When Cd3PFI2 (space group Pm) is calculated with DFT (PBEsol), the ⟨d⟩ from the F site to its 3 NNs is 2.356 angstrom.